Calculated properties

Calculations on Li2PtAu5 (I4/mmm) with DFT-r2SCAN yield a colour CIELAB (L*) of 83, a colour CIELAB (a*) of 0.00, a colour CIELAB (b*) of 9 and a colour CIELAB (C*) of 9.